{"formula": "SiGe", "sg": "I-4m2, tetragonal", "xc": "PBEsol", "conventional cell volume [Å³]": 66.79, "number of formula units Z": 2, "volume per atom [Å³]": 16.70}
{"formula": "Be2BO3H", "sg": "R-3c, rhombohedral", "xc": "PBEsol", "conventional cell volume (hexagonal axes, Z = 6) [Å³]": 403.0}